Simulation summary

formula & space group & theory & result \\
\hline
Cd5Sn & R32 & PET-OMat-S (machine-learned potential) & unit cell volume (hexagonal axes) 435.9 Å³; number of atoms in the cell 18 \\
Mg$_3$Cu$_2$AgIn$_3$ & P$\bar{6}$2m & r²SCAN & cell volume V 169.5 Å³; number of formula units Z 1 \\
KSbTe2 & R-3m & r²SCAN+rVV10 & cell volume (hexagonal axes, Z = 3) 422.0 Å³ \\
antiperovskite PtCu$_3$N & - & r²SCAN & unit cell volume 57.00 Å³; number of formula units Z 1 \\